Q: What does G₀W₀@r²SCAN give for V₃B₄ [Immm, No. 71]?
A: The τe at 2 eV (G₀W₀) is 5.4 fs, the G0W0 electron inelastic mean free path at 2 eV is 1.1 nm, the G0W0 electron inelastic mean free path at 5 eV is 0.47 nm, the G0W0 hole lifetime at 2 eV is 10.1 fs and the hot-hole inelastic mean free path λh at 2 eV from one-shot GW is 2.6 nm.

Q: What does G₀W₀@r²SCAN give for WCoSn [F4̄3m, No. 216]?
A: The τe at 2 eV (G₀W₀) is 2.9 fs, the G0W0 electron inelastic mean free path at 2 eV is 2.1 nm, the G0W0 electron inelastic mean free path at 5 eV is 1.4 nm, the G0W0 hole lifetime at 2 eV is 7.3 fs and the hot-hole inelastic mean free path λh at 2 eV from one-shot GW is 1.6 nm.